Calculated properties

* AuInS (space group P2_1/c), In on the S site: r2SCAN with HSE06 band edges (remark: further charges may be stable) no. of unpaired electrons for defect charge +3 0.00, no. of unpaired electrons for defect charge +2 1, no. of unpaired electrons for defect charge +1 0.00, no. of unpaired electrons for defect charge 0 1, no. of unpaired electrons for defect charge -1 0.00
* CaSnVF6 (space group P-31c): r2SCAN+U average spin moment ms per V site including the moments it induces 3 Bohr magnetons
* BiCrNbO6 (space group Cmm2): r2SCAN+U Nb 4d PDOS per atom integrated over occupied states 2.5, band center ε_4d − E_VBM of occupied Nb states -4.81 eV, O 2p PDOS per atom integrated over occupied states 4.9, band center ε_2p − E_VBM of occupied O states -3.64 eV
* Fe2Ni3 (space group Fdd2): r2SCAN magnetic polarization J 1.70 T, spin polarization ratio at the Fermi level -54 % [experiment: Fe0.4Ni0.6 (alloy, Fm-3m): saturation moment per atom = 1.45 μB]
* non-crystalline Si-B-Li-O (cation ratio Si:B:Li = 54:40:6): r2SCAN+rVV10 (remark: a learned potential made the glass) κ_min (Cahill-Pohl, 300 K) 0.97 W/(m·K), high-temperature minimum thermal conductivity (Cahill model) 1.1 W/(m·K), longitudinal sound velocity vl 5.01 km s⁻¹, transverse sound velocity vt 2.99 km s⁻¹
* Sc3Ir7B2 (space group Cmmm): r2SCAN distance between the nearest iridium and boron atoms 2.02 angstrom, distance between the nearest scandium and iridium atoms 2.80 angstrom
* Ag2CoFeO4 (space group R-3m), gap: HSE06, wavelength: 193, thickness: 500: r2SCAN+U calculated Kane energy parameter of the lowest vertical band-to-band transition 0.03 eV
* La4Co3O9 (space group Pnma): r2SCAN+U calculated lowest direct bandgap 2.45 eV
* KYCu2O4 (space group P4/mmm): r2SCAN+U formation energy from the elements -1.94 eV/atom
* non-crystalline Al-Ta-Ti-O (cation ratio Al:Ta:Ti = 39:31:30): r2SCAN+rVV10 (remark: a learned potential made the glass) electronic contribution to the dielectric constant 4.05, static dielectric constant ε0 16.5
* NH4B6PO10(OH)4·H2O (space group P-1): r2SCAN+rVV10 electron DOS mass mde 0.60 mₑ, conduction band effective density of states Nc at 300 K 1.2e+19 per cm³, CB1–CB2 separation 1.29 eV, hole DOS mass mdh 15 mₑ, effective density of states at the valence band edge at 300 K 1.5e+21 per cm³, valence-band separation Ev1 − Ev2 0.06 eV
* Sr3PbO4 (space group Pm-3m): MACE-MPA-0 (machine-learned potential) bulk modulus 86 GPa
* Pb3SnO (space group Pm-3m): HSE06 electronic DOS in a window of about ±0.4 eV centered on the Fermi energy 0.233 states/eV per atom
* ScMg9N2 (space group R3m): phonons alone in PBEsol, at 300 K electron λ_mfp(300 K) 16.7 nm
* Li4CoPtO6 (space group C2): r2SCAN+U shifted to the HSE06 gap calculated offset of the absorption onset above the band gap 0.20 eV, direct-transition absorption onset at α = 10 × 10⁴ cm⁻¹ 2.58 eV, coefficient of direct absorption for 589 nm light 0.00 per μm, theoretical maximum power conversion efficiency of a 0.5 μm thick solar cell from direct absorption 12.7 %
* Pd (111) (Fm-3m)/ZnTiO3 (10-14) (R-3) interface: r2SCAN+rVV10 with HSE06 band edges (remark: this method failed a lab check: a barrier's change between two metals on one substrate) Schottky barrier Φn 1.84 eV, Schottky barrier Φp 2.93 eV
* Sc10C3Bi4 (space group I4/mmm): r2SCAN distance between the nearest scandium and carbon atoms 2.22 angstrom, distance between the nearest scandium and bismuth atoms 3.09 angstrom
* C14H15N3OS2 (space group P-1): r2SCAN+rVV10 hull distance 184 meV/atom, cohesive energy (E_coh) 4.85 eV/atom, mass density 1.52 g/cc
* P41212 SiO2(001) on Fm-3m ZrN(100): r2SCAN+rVV10 (remark: this method missed its lab check) film's through-thickness static dielectric constant κ 3.87
* Ti6IrBi (space group Pm-3), Cu substituting for Ir, 1 in 4: N12 (remark: doubtful: it includes the strain energy of another functional's geometry) ΔE_sub 2.02 eV
* CsTa3O6(SeO3)2 (space group P-3m1), O self-interstitial: r2SCAN with HSE06 band edges (remark: further charges may be stable) no. of unpaired electrons for defect charge +2 0.00, no. of unpaired electrons for defect charge +1 1, no. of unpaired electrons for defect charge 0 0.00, no. of unpaired electrons for defect charge -2 0.00
* GeSi2 (space group I4_1/amd), (101) face, 15.2 Å film, hydrogen-capped: PBEsol surface EA 3.72 eV
* Ca3PdIn3Ge2 (space group P-62m): r2SCAN elastic constant C11 112 GPa, elastic constant C12 29.3 GPa, elastic constant C13 43.5 GPa, elastic constant C33 101 GPa, elastic constant C44 52.0 GPa
* tetragonal Sr2ZnMoO6, Li substituting for Sr: HSE06 (+/-) thermodynamic transition level above the valence band edge 1.09 eV, (+/-) thermodynamic transition level below the conduction band edge 2.55 eV
* ScFe6Ga6 (space group Immm): r2SCAN average linear coefficient of thermal expansion (CTE) at 100 K 8.0 10⁻⁶/K, average linear coefficient of thermal expansion (CTE) at 200 K 12.2 10⁻⁶/K, average linear coefficient of thermal expansion (CTE) at 300 K 13.5 10⁻⁶/K, average linear coefficient of thermal expansion (CTE) at 400 K 14.0 10⁻⁶/K, average linear coefficient of thermal expansion (CTE) at 500 K 14.2 10⁻⁶/K, average linear coefficient of thermal expansion (CTE) at 700 K 14.5 10⁻⁶/K
* VB2O4 (space group C2/c), at 600 K: r2SCAN+U median mean free path Λ of thermal energy carriers 30 nm, median group velocity of heat-carrying phonons 5.1 km s⁻¹, median phonon scattering time for heat-carrying modes 5.0 ps
* Sc6AlTe2 (space group P-62m): r2SCAN width of the hyperbolic frequency range 0.00 eV, avg. Im ε_inter for λ from 800 to 2500 nm 24
* ScPt2Ni (space group P4/mmm): HSE06 elastic tensor component C13 135.4 GPa, elastic tensor component C33 273.9 GPa, elastic tensor component C44 97.71 GPa, maximum local spin moment 0.893 Bohr magnetons, isotropic Poisson ratio (VRH) 0.279, longitudinal wave velocity of the polycrystalline aggregate 4.750 km s⁻¹
* Hf5Ru4Ni (space group P4/mmm): PBEsol electronic DOS in a window of about ±0.2 eV centered on the Fermi energy 0.604 states/eV per atom, isotropic shear modulus μ (Hill approximation) 84.40 GPa, Hill Young's modulus EH 221.9 GPa, elastic tensor component C11 351.9 GPa, elastic tensor component C12 119.4 GPa, elastic tensor component C13 144.2 GPa
* MoSeTe on Mo0.5W0.5Te2: HSE06 with r2SCAN's spin-orbit shift calculated band gap Eg of Mo0.5W0.5Te2 1.286 eV, calculated band gap Eg of MoSeTe 1.592 eV
* NpCo2Ge2 (space group I4/mmm): HSE06 (remark: doubtful: the cells may be in different spin or electronic states, so their differences needn't come from the stated change) electronic DOS in a window of about ±0.2 eV centered on the Fermi energy 0.353 states/eV per atom
* CsLiCN2 (space group P2/c), N-site vacancy: HSE06 (+/0) thermodynamic transition level above the valence band edge 3.27 eV, (+/0) thermodynamic transition level below the conduction band edge 0.75 eV, (0/-) thermodynamic transition level above the valence band edge 3.76 eV, (0/-) thermodynamic transition level below the conduction band edge 0.25 eV